* L12 FePd₃ (#221): r²SCAN-L unit cell volume (Z = 1) 58.84 Å³
* Zr₃Se₄Te₂ (#164): optB88-vdW unit cell volume 248.1 Å³, number of formula units Z 1
* Ca3Au4 (R-3): r²SCAN unit cell volume (hexagonal axes, Z = 6) 973.6 Å³
* Cu7Al (Fm-3m): EAM (force field) unit cell volume (32 atoms) 396.4 Å³
* Zr₅Os₃ (#193): r²SCAN unit cell volume (Z = 2) 308.3 Å³, volume per atom 19.27 Å³
* Pd8AgTe2 (C2/m): PET-MAD-S 1.6 (machine-learned potential) unit cell volume (Z = 2) 372.9 Å³
* Sc₅SbBi₄ (#71): GGA-PBEsol unit cell volume (20 atoms) 516.7 Å³, volume per atom 25.84 Å³
* Rb₆CdO₄ (#186): r²SCAN unit cell volume (Z = 2) 494.3 Å³
* Cs₂SCl₆ (#225): GGA-PBEsol unit cell volume (36 atoms) 1048 Å³, volume per atom 29.12 Å³
* tetragonal zinc phosphide: revPBE unit cell volume 773.6 Å³, number of atoms in the cell 40
* Sc₂CSb (#194): HSE06 unit cell volume 142.8 Å³, number of formula units Z 2
* Ag₃Cd₂Al₃O₈ (#81): r²SCAN unit cell volume (Z = 1) 215.4 Å³
* MgIrLi2 (Fmmm): TM unit cell volume 226.0 Å³, number of atoms in the cell 16
* gadolinium cuprate (Gd₂CuO₄) (#64): r²SCAN unit cell volume 360.6 Å³, number of atoms in the cell 28
* C12H8O2S (C2/c): HSE06+D3 unit cell volume (92 atoms) 963.5 Å³
* Ca₂CdP₂ (#36): r²SCAN+rVV10 unit cell volume (20 atoms) 468.4 Å³
* ThHf₂N₄ (#62): HSE06 unit cell volume (Z = 4) 367.9 Å³
* double perovskite Ba₂MnMoO₆ (#225): GGA-PBEsol (remark: doubtful) unit cell volume (40 atoms) 509.9 Å³
* Pd₂CuZn (#12): PET-OMat-S (machine-learned potential) unit cell volume 113.9 Å³, number of formula units Z 2
* CaAg (#63): r²SCAN unit cell volume 214.4 Å³, number of atoms in the cell 8, volume per atom 26.80 Å³
* GeSi₈C (#160): GGA-PBEsol unit cell volume (hexagonal axes, Z = 3) 548.4 Å³
* WIr (#123): PET-OMat-S (machine-learned potential) unit cell volume (2 atoms) 30.37 Å³
* Zn₂SnSiAs₄ (#121): r²SCAN+D3(BJ) unit cell volume 365.8 Å³, number of formula units Z 2
* Ti2TaNbCo2Al10 (I4/mmm): r²SCAN unit cell volume 477.7 Å³, number of formula units Z 2, volume per atom 14.93 Å³
* WPt₂Cd (#123): LDA unit cell volume 62.19 Å³, number of atoms in the cell 4, volume per atom 15.55 Å³
* Sc₂ZrTi₃Nb₂C₈ (#12): r²SCAN unit cell volume 362.0 Å³, number of formula units Z 2, volume per atom 11.31 Å³
* ordered CuTe₀.₅Se₀.₅ (#187): GGA-PBEsol unit cell volume (12 atoms) 262.9 Å³
* RhNiP (#189): GGA-PBEsol unit cell volume 104.9 Å³, number of atoms in the cell 9
* HfNbN2 (Pmmn): PET-OMat-S (machine-learned potential) unit cell volume 90.22 Å³, number of atoms in the cell 8
* Ba5GeN2 (I4/mmm): r²SCAN unit cell volume 455.4 Å³, number of atoms in the cell 16
* V₂SnO₅ (#36): PBE+U unit cell volume 364.8 Å³, number of atoms in the cell 32
* AlB₇Sb₈ (#25): rev-vdW-DF2 unit cell volume 382.5 Å³, number of atoms in the cell 16